Computed values

We ran HSE06 hybrid DFT on Si-site Hf next to a vacant O site (Hf$_\text{Si}$–Va$_\text{O}$) in α-quartz silicon dioxide in P3$_2$21, #154 and found that its metastable (+/0) CTL above the VBM is 2.52 eV and its metastable (+/0) CTL below the CBM is 5.26 eV.